Computed values

Within HSE06, Mg2LaPd2 [I4/mmm] is found to have a cell volume of 216.6 Å³ and a number of formula units Z of 2.